DFT results

Task: estimate the DFT-r2SCAN result for antiperovskite Ca3SbN.
Answer: volume of the unit cell 113.8 Å³ and number of formula units Z 1

Q: What does DFT-HSE06 give for Ba4MgCd [P4/mmm]?
A: The volume of the unit cell is 296.8 Å³, the number of atoms in the cell is 6 and the volume per atom is 49.47 Å³.

Q: What does MACE-MPA-0+D3(BJ) (machine-learned potential) give for Mg3HfTi2Ir3Ga3 [Imm2]?
A: The volume of the unit cell is 362.3 Å³ and the number of formula units Z is 2.

Task: estimate the r2SCAN+rVV10 result for SnBi [Fm-3m].
Answer: volume of the unit cell 247.0 Å³, number of formula units Z 4 and volume per atom 30.88 Å³

Task: estimate the DFT-r2SCAN result for AuCrTe2 [R3m].
Answer: volume of the unit cell (hexagonal axes) 313.7 Å³ and number of formula units Z 3

Q: What does PBE+U give for Gd2Rh9B6 [P6/mmm]?
A: The volume of the unit cell (Z = 1) is 233.9 Å³.

Q: What does SevenNet-0 (machine-learned potential) give for InGaAl2O6 [R3]?
A: The volume of the unit cell (hexagonal axes, 30 atoms) is 303.7 Å³.

Task: estimate the OFR2 result for MgCdSc3Ag [I4/mmm].
Answer: volume of the unit cell (Z = 4) 503.7 Å³

Task: estimate the DFT-HSE06 result for PtCo3Ge2 [P4mm] (remark: doubtful).
Answer: volume of the unit cell (Z = 1) 82.41 Å³

Q: What does r2SCAN+rVV10 give for NaCl-type BaO?
A: The volume of the unit cell is 168.0 Å³, the number of atoms in the cell is 8 and the volume per atom is 21.00 Å³.

Q: What does SevenNet-l3i5+D3(BJ) (machine-learned potential) give for C24H15F6O8PS8 [P-1]?
A: The volume of the unit cell is 702.3 Å³ and the number of formula units Z is 1.

Q: What does DFT-r2SCAN give for AuPd2Sn [I-4m2]?
A: The volume of the unit cell is 134.9 Å³ and the number of formula units Z is 2.

Task: estimate the r2SCAN+U result for langasite Ba3Fe3NbSi2O14.
Answer: volume of the unit cell (Z = 1) 334.4 Å³

Task: estimate the r2SCAN+U result for Ni2Fe3Sb(PO4)6 [R3].
Answer: volume of the unit cell (hexagonal axes) 1302 Å³ and number of atoms in the cell 108

Q: What does DFT-r2SCAN give for HfTi3O8 [P-42m]?
A: The volume of the unit cell (12 atoms) is 121.3 Å³ and the volume per atom is 10.11 Å³.

Q: What does DFT-r2SCAN give for La6Ag5In [Cmmm]?
A: The volume of the unit cell is 679.4 Å³ and the number of atoms in the cell is 24.